| Formula | Space group | System | Functional | Upper cut-off frequency enclosing 50% of the integrated spectral thermal conductivity κ(ω) for 100 nm grains [cm-1] | Upper cut-off frequency enclosing 90% of the integrated spectral thermal conductivity κ(ω) for 100 nm grains [cm-1] |
|---|---|---|---|---|---|
| VUBa₃S₆ | R3̄c, No. 167 | T = 300 K | r²SCAN+rVV10 | 47 | 117 |
| KBPO4F | Cc | at 600 K | r2SCAN | 277 | 637 |